At the DFT (PBE) level, rhombohedral LuScBr3Cl3 in R3, no. 146 shows a theoretical density of 3.33 g/cc, an E_compound − E_competing phases of 5 meV/atom and a cohesion energy of 4.10 eV per atom.